{"formula": "HgBeSi₂As₄", "sg": "I4̄, tetragonal", "xc": "MACE-MPA-0 (machine-learned potential)", "cell volume V (Z = 2) [Å³]": 354.2}
{"formula": "NiGeTe", "sg": "Pbca", "xc": "r²SCAN", "unit cell volume [Å³]": 450.0, "number of atoms in the cell": 24}
{"formula": "Sn₃Cu₂Ni₂", "sg": "Amm2, orthorhombic", "xc": "LDA", "unit-cell volume [Å³]": 225.8, "number of formula units Z": 2}
{"formula": "Li₂NaAsBr₆", "sg": "R3, rhombohedral", "xc": "r²SCAN+rVV10", "cell volume V (hexagonal axes) [Å³]": 765.3, "number of formula units Z": 3}
{"formula": "RhPdSn4", "sg": "P4/mmm", "xc": "r²SCAN", "conventional cell volume [Å³]": 131.3, "number of atoms in the cell": 6}
{"formula": "ZrGeSiO₆", "sg": "P2, monoclinic", "xc": "PBE", "cell volume [Å³]": 167.4, "number of atoms in the cell": 9}
{"formula": "marcasite-type RuP2", "sg": "Pnnm", "xc": "PET-MAD-S 1.6+D3(BJ) (machine-learned potential)", "cell volume [Å³]": 86.05, "number of formula units Z": 2}
{"formula": "CuPt-ordered In₀.₅Ga₀.₅Sb", "xc": "PBE", "unit cell volume (hexagonal axes) [Å³]": 398.0, "number of atoms in the cell": 12}